Computed values

Compound, Symmetry, Method, Remark, Result
Mg2CdZn2Se5, Imm2, r2SCAN+rVV10 and r2SCAN, -, elastic constant (C11) 90.7 GPa; elastic constant (C12) 31.0 GPa; elastic constant (C13) 49.3 GPa; elastic constant (C22) 91.0 GPa; elastic constant (C23) 50.1 GPa; elastic constant (C33) 76.0 GPa
Y8SnSb3Te4, R-3m, r2SCAN+rVV10, -, elastic constant (C11) 115 GPa; elastic constant (C12) 33.1 GPa; elastic constant (C13) 47.0 GPa; elastic constant (C33) 96.5 GPa; elastic constant (C44) 55.4 GPa; elastic constant (C14) -21.0 GPa
HgZnSe2, Cm, r2SCAN+rVV10, -, elastic constant (C44) 25.0 GPa; elastic constant (C55) 20.7 GPa; elastic constant (C66) 14.3 GPa; elastic constant (C15) 2.1 GPa; elastic constant (C25) 6.2 GPa; elastic constant (C35) -9.2 GPa
Ag3PO4 (silver phosphate), Pmn21, DFT (r2SCAN), -, elastic constant (C11) 111 GPa; elastic constant (C12) 72.9 GPa; elastic constant (C13) 56.6 GPa; elastic constant (C22) 92.0 GPa; elastic constant (C23) 48.8 GPa; elastic constant (C33) 71.2 GPa
Ca3Co4Ge4, I-43m, DFT (r2SCAN), -, elastic constant (C11) 156 GPa; elastic constant (C12) 44.9 GPa; elastic constant (C44) 42.9 GPa
YNi6Si4, P-6m2, DFT (r2SCAN), -, elastic constant (C11) 287 GPa; elastic constant (C12) 148 GPa; elastic constant (C13) 125 GPa; elastic constant (C33) 307 GPa; elastic constant (C44) 88.4 GPa
FeAl6Si2, P-62m, DFT (r2SCAN), -, elastic constant (C11) 205 GPa; elastic constant (C12) 75.1 GPa; elastic constant (C13) 53.5 GPa; elastic constant (C33) 157 GPa; elastic constant (C44) 63.9 GPa
CrHfSe4, P2/m, r2SCAN+rVV10, -, elastic constant (C46) -4.7 GPa
BaInAsO, Pmc21, r2SCAN+rVV10, elastically unstable, elastic constant (C44) 16.9 GPa; elastic constant (C55) 8.4 GPa; elastic constant (C66) -9.3 GPa
Y2Ni4GeP3, P4mm, DFT (r2SCAN), -, elastic constant (C11) 267 GPa; elastic constant (C12) 71.9 GPa; elastic constant (C13) 104 GPa; elastic constant (C33) 242 GPa; elastic constant (C44) 100 GPa; elastic constant (C66) 61.3 GPa
SrMg4Si2, P42/mnm, DFT (r2SCAN), -, elastic constant (C11) 95.3 GPa; elastic constant (C12) 27.2 GPa; elastic constant (C13) 24.3 GPa; elastic constant (C33) 117 GPa; elastic constant (C44) 37.6 GPa; elastic constant (C66) 28.3 GPa
LaY2Pt2AgIn3, Amm2, DFT (r2SCAN), -, elastic constant (C11) 115 GPa; elastic constant (C12) 79.0 GPa; elastic constant (C13) 74.8 GPa; elastic constant (C22) 141 GPa; elastic constant (C23) 60.5 GPa; elastic constant (C33) 146 GPa
TiMoTe3F, P3m1, r2SCAN+rVV10, -, elastic constant (C11) 128 GPa; elastic constant (C12) 36.8 GPa; elastic constant (C13) 15.3 GPa; elastic constant (C33) 42.9 GPa; elastic constant (C44) 15.6 GPa; elastic constant (C14) 3.2 GPa
ZrTi2Ga2, P4/mbm, DFT (r2SCAN), -, elastic constant (C11) 219 GPa; elastic constant (C12) 60.1 GPa; elastic constant (C13) 81.8 GPa; elastic constant (C33) 146 GPa; elastic constant (C44) 91.4 GPa; elastic constant (C66) 69.8 GPa
CaZr2N3, Immm, DFT (r2SCAN), -, elastic constant (C44) 113 GPa; elastic constant (C55) 5.6 GPa; elastic constant (C66) 94.4 GPa
Y2ScRuGa3Ge2, Amm2, DFT (r2SCAN), -, elastic constant (C44) 58.8 GPa; elastic constant (C55) 79.4 GPa; elastic constant (C66) 86.1 GPa
SrIr2GaSi, P4/nmm, DFT (r2SCAN), -, elastic constant (C11) 224 GPa; elastic constant (C12) 102 GPa; elastic constant (C13) 111 GPa; elastic constant (C33) 213 GPa; elastic constant (C44) 62.6 GPa; elastic constant (C66) 77.8 GPa
Pb2O(SO4) (monobasic lead sulfate), C2/m, DFT (r2SCAN), -, elastic constant (C11) 94.1 GPa; elastic constant (C12) 34.5 GPa; elastic constant (C13) 27.1 GPa; elastic constant (C22) 80.5 GPa; elastic constant (C23) 20.2 GPa; elastic constant (C33) 73.3 GPa
C6H14O9, C2/c, r2SCAN+rVV10, -, elastic constant (C11) 38.7 GPa; elastic constant (C12) 23.0 GPa; elastic constant (C13) 18.7 GPa; elastic constant (C22) 31.4 GPa; elastic constant (C23) 10.9 GPa; elastic constant (C33) 29.1 GPa
Y2NbCo2, Immm, DFT (r2SCAN), -, elastic constant (C11) 119 GPa; elastic constant (C12) 103 GPa; elastic constant (C13) 62.1 GPa; elastic constant (C22) 148 GPa; elastic constant (C23) 46.1 GPa; elastic constant (C33) 147 GPa
KTiPSe5, C2/m, r2SCAN+rVV10, -, elastic constant (C46) -0.2 GPa
Mg8Ir2Pd, Immm, DFT (r2SCAN), -, elastic constant (C44) 49.6 GPa; elastic constant (C55) 38.9 GPa; elastic constant (C66) 52.6 GPa
LuYSi2O7, C2, DFT (r2SCAN), -, elastic constant (C11) 318 GPa; elastic constant (C12) 93.4 GPa; elastic constant (C13) 115 GPa; elastic constant (C22) 209 GPa; elastic constant (C23) 126 GPa; elastic constant (C33) 216 GPa
K2WO4 (potassium tungstate), C2/m, DFT (r2SCAN), -, elastic constant (C11) 63.0 GPa; elastic constant (C12) 20.4 GPa; elastic constant (C13) 21.4 GPa; elastic constant (C22) 51.2 GPa; elastic constant (C23) 14.4 GPa; elastic constant (C33) 76.4 GPa
K3ReO2(CN)4, P-1, DFT (r2SCAN), -, elastic constant (C11) 31.7 GPa; elastic constant (C12) 18.9 GPa; elastic constant (C13) 12.6 GPa; elastic constant (C22) 39.8 GPa; elastic constant (C23) 20.0 GPa; elastic constant (C33) 32.4 GPa
TiCo3Zn2, Cmmm, DFT (r2SCAN), -, elastic constant (C44) 122 GPa; elastic constant (C55) 111 GPa; elastic constant (C66) 53.7 GPa
Li2MgSi, P-43m, DFT (r2SCAN), -, elastic constant (C11) 79.7 GPa; elastic constant (C12) 30.7 GPa; elastic constant (C44) 61.6 GPa
Sc2HfNiIr2Al3, Amm2, DFT (r2SCAN), -, elastic constant (C44) 27.1 GPa; elastic constant (C55) 86.1 GPa; elastic constant (C66) 92.3 GPa
Y2ScAlS6, R3, DFT (r2SCAN), -, elastic constant (C15) -4.8 GPa
Co3B (tricobalt boride), Cmcm, DFT (r2SCAN), -, elastic constant (C11) 311 GPa; elastic constant (C12) 194 GPa; elastic constant (C13) 172 GPa; elastic constant (C22) 380 GPa; elastic constant (C23) 202 GPa; elastic constant (C33) 385 GPa
BaCuCr2O8, P-1, DFT (r2SCAN), -, elastic constant (C44) 29.3 GPa; elastic constant (C55) 41.4 GPa; elastic constant (C66) 36.2 GPa; elastic constant (C14) -16.6 GPa; elastic constant (C15) -5.1 GPa; elastic constant (C16) 7.8 GPa
Zr2IrPt, Amm2, DFT (r2SCAN), -, elastic constant (C44) 23.1 GPa; elastic constant (C55) 67.8 GPa; elastic constant (C66) 91.9 GPa